DFT results

Q: What does DFT (r2SCAN) give for Au6In2Si (space group R-3m)?
A: The absorption cross section per unit volume of a small sphere in water from 400 to 700 nm is 16 μm²/μm³ and the absorption cross section per unit volume of a small sphere in water from 700 to 1350 nm is 2.8 μm²/μm³.

Q: What does DFT (r2SCAN) give for Y3AgN (space group Imma)?
A: The absorption cross section per unit volume of a small sphere in water from 400 to 700 nm is 18 μm²/μm³ and the absorption cross section per unit volume of a small sphere in water from 700 to 1350 nm is 8.2 μm²/μm³.

Task: estimate the DFT (r2SCAN) result for ZnGaCr$_{4}$S$_{8}$ (space group F$\bar{4}$3m).
Answer: absorption cross section per unit volume of a small sphere in water from 400 to 700 nm 6.7 μm²/μm³ and absorption cross section per unit volume of a small sphere in water from 700 to 1350 nm 2.9 μm²/μm³

Q: What does DFT (r2SCAN) give for YAu2Zn (space group Fm-3m)?
A: The absorption cross section per unit volume of a small sphere in water from 400 to 700 nm is 35 μm²/μm³ and the absorption cross section per unit volume of a small sphere in water from 700 to 1350 nm is 2.3 μm²/μm³.

Q: What does DFT (r2SCAN) give for Mg$_{4}$Ag$_{2}$Zn (space group R$\bar{3}$m)?
A: The absorption cross section per unit volume of a small sphere in water from 400 to 700 nm is 11 μm²/μm³ and the absorption cross section per unit volume of a small sphere in water from 700 to 1350 nm is 3.4 μm²/μm³.

Task: estimate the DFT (r2SCAN) result for Cu$_{3}$Au$_{4}$Al$_{2}$ (space group C2/m).
Answer: absorption cross section per unit volume of a small sphere in water from 400 to 700 nm 22 μm²/μm³ and absorption cross section per unit volume of a small sphere in water from 700 to 1350 nm 2.2 μm²/μm³

Q: What does DFT (r2SCAN) give for YAuZn$_{4}$ (space group Cmcm)?
A: The absorption cross section per unit volume of a small sphere in water from 400 to 700 nm is 19 μm²/μm³ and the absorption cross section per unit volume of a small sphere in water from 700 to 1350 nm is 3.3 μm²/μm³.

Q: What does DFT (r2SCAN) give for CrFeIr$_{2}$ (space group P4/mmm)?
A: The absorption cross section per unit volume of a small sphere in water from 400 to 700 nm is 7.4 μm²/μm³ and the absorption cross section per unit volume of a small sphere in water from 700 to 1350 nm is 2.4 μm²/μm³.

Task: estimate the DFT (r2SCAN) result for Ba2AgIn4Sn3 (space group P-4m2).
Answer: absorption cross section per unit volume of a small sphere in water from 400 to 700 nm 14 μm²/μm³ and absorption cross section per unit volume of a small sphere in water from 700 to 1350 nm 4.9 μm²/μm³

Task: estimate the DFT (r2SCAN) result for CaTiNbIr2 (space group I-4m2).
Answer: absorption cross section per unit volume of a small sphere in water from 400 to 700 nm 14 μm²/μm³ and absorption cross section per unit volume of a small sphere in water from 700 to 1350 nm 7.3 μm²/μm³

Task: estimate the DFT (r2SCAN) result for Sc$_{4}$Pb$_{2}$N (space group I4/mmm).
Answer: absorption cross section per unit volume of a small sphere in water from 400 to 700 nm 15 μm²/μm³ and absorption cross section per unit volume of a small sphere in water from 700 to 1350 nm 4.5 μm²/μm³

Task: estimate the DFT (r2SCAN) result for Sc$_{2}$MnCuC (space group P4/mmm).
Answer: absorption cross section per unit volume of a small sphere in water from 400 to 700 nm 18 μm²/μm³ and absorption cross section per unit volume of a small sphere in water from 700 to 1350 nm 7.6 μm²/μm³

Task: estimate the DFT (r2SCAN) result for YPd14In (space group P4/mmm).
Answer: absorption cross section per unit volume of a small sphere in water from 400 to 700 nm 19 μm²/μm³ and absorption cross section per unit volume of a small sphere in water from 700 to 1350 nm 4.2 μm²/μm³

Q: What does r2SCAN+rVV10 give for BaSrSn2Sb (space group Imm2)?
A: The absorption cross section per unit volume of a small sphere in water from 400 to 700 nm is 14 μm²/μm³ and the absorption cross section per unit volume of a small sphere in water from 700 to 1350 nm is 6.2 μm²/μm³.

Task: estimate the DFT (r2SCAN) result for Nb$_{2}$VC$_{2}$ (space group C2/m).
Answer: absorption cross section per unit volume of a small sphere in water from 400 to 700 nm 13 μm²/μm³ and absorption cross section per unit volume of a small sphere in water from 700 to 1350 nm 5.1 μm²/μm³

Q: What does DFT (r2SCAN) give for Ca5Pd2Pt (space group I4/mcm)?
A: The absorption cross section per unit volume of a small sphere in water from 400 to 700 nm is 31 μm²/μm³ and the absorption cross section per unit volume of a small sphere in water from 700 to 1350 nm is 7.0 μm²/μm³.

Q: What does DFT (r2SCAN) give for IrPtGe2 (space group Pmn21)?
A: The absorption cross section per unit volume of a small sphere in water from 400 to 700 nm is 9.1 μm²/μm³ and the absorption cross section per unit volume of a small sphere in water from 700 to 1350 nm is 3.0 μm²/μm³.

Q: What does r2SCAN+rVV10 give for TlSe-type InGaSe2 (space group I4/mcm)?
A: The absorption cross section per unit volume of a small sphere in water from 400 to 700 nm is 6.3 μm²/μm³ and the absorption cross section per unit volume of a small sphere in water from 700 to 1350 nm is 0.33 μm²/μm³.

Task: estimate the DFT (r2SCAN) result for Hf$_{4}$C$_{2}$BiS (space group P$\bar{6}$m2).
Answer: absorption cross section per unit volume of a small sphere in water from 400 to 700 nm 19 μm²/μm³ and absorption cross section per unit volume of a small sphere in water from 700 to 1350 nm 5.0 μm²/μm³

Q: What does DFT (r2SCAN) give for Sr$_{2}$GaSn$_{3}$ (space group Cm)?
A: The absorption cross section per unit volume of a small sphere in water from 400 to 700 nm is 13 μm²/μm³ and the absorption cross section per unit volume of a small sphere in water from 700 to 1350 nm is 4.2 μm²/μm³.

Task: estimate the DFT (r2SCAN) result for V2Rh9Al (space group P4/mmm).
Answer: absorption cross section per unit volume of a small sphere in water from 400 to 700 nm 6.5 μm²/μm³ and absorption cross section per unit volume of a small sphere in water from 700 to 1350 nm 2.1 μm²/μm³

Q: What does DFT (r2SCAN) give for Chevrel-phase DyMo$_{6}$S$_{8}$?
A: The absorption cross section per unit volume of a small sphere in water from 400 to 700 nm is 8.0 μm²/μm³ and the absorption cross section per unit volume of a small sphere in water from 700 to 1350 nm is 1.1 μm²/μm³.

Q: What does DFT (r2SCAN) give for La$_{4}$Pd$_{2}$O (space group I4/mmm)?
A: The absorption cross section per unit volume of a small sphere in water from 400 to 700 nm is 23 μm²/μm³ and the absorption cross section per unit volume of a small sphere in water from 700 to 1350 nm is 8.6 μm²/μm³.

Task: estimate the DFT (r2SCAN) result for Mg3PtAg (space group Cmcm).
Answer: absorption cross section per unit volume of a small sphere in water from 400 to 700 nm 21 μm²/μm³ and absorption cross section per unit volume of a small sphere in water from 700 to 1350 nm 2.9 μm²/μm³

Q: What does DFT (r2SCAN) give for RhAuZn$_{2}$ (space group P4/mmm)?
A: The absorption cross section per unit volume of a small sphere in water from 400 to 700 nm is 24 μm²/μm³ and the absorption cross section per unit volume of a small sphere in water from 700 to 1350 nm is 4.4 μm²/μm³.

Task: estimate the DFT (r2SCAN) result for Ba2RhPt3Ge4 (space group P-4m2).
Answer: absorption cross section per unit volume of a small sphere in water from 400 to 700 nm 26 μm²/μm³ and absorption cross section per unit volume of a small sphere in water from 700 to 1350 nm 5.3 μm²/μm³

Q: What does DFT (r2SCAN) give for TiMnFeGa (space group F$\bar{4}$3m)?
A: The absorption cross section per unit volume of a small sphere in water from 400 to 700 nm is 14 μm²/μm³ and the absorption cross section per unit volume of a small sphere in water from 700 to 1350 nm is 5.9 μm²/μm³.

Q: What does DFT (r2SCAN) give for Au$_{4}$GaSn$_{5}$ (space group Immm)?
A: The absorption cross section per unit volume of a small sphere in water from 400 to 700 nm is 14 μm²/μm³ and the absorption cross section per unit volume of a small sphere in water from 700 to 1350 nm is 2.5 μm²/μm³.

Q: What does r2SCAN+rVV10 give for Ba$_{3}$BiO (space group Pm$\bar{3}$m)?
A: The absorption cross section per unit volume of a small sphere in water from 400 to 700 nm is 9.1 μm²/μm³ and the absorption cross section per unit volume of a small sphere in water from 700 to 1350 nm is 21 μm²/μm³.

Task: estimate the DFT (r2SCAN) result for La$_{5}$RuIn (space group P4/mmm).
Answer: absorption cross section per unit volume of a small sphere in water from 400 to 700 nm 16 μm²/μm³ and absorption cross section per unit volume of a small sphere in water from 700 to 1350 nm 4.7 μm²/μm³

Task: estimate the DFT (r2SCAN) result for Pd5SnAs (space group P4/mmm).
Answer: absorption cross section per unit volume of a small sphere in water from 400 to 700 nm 18 μm²/μm³ and absorption cross section per unit volume of a small sphere in water from 700 to 1350 nm 4.8 μm²/μm³

Q: What does DFT (r2SCAN) give for CaAg4Ge2 (space group Cmmm)?
A: The absorption cross section per unit volume of a small sphere in water from 400 to 700 nm is 22 μm²/μm³ and the absorption cross section per unit volume of a small sphere in water from 700 to 1350 nm is 7.3 μm²/μm³.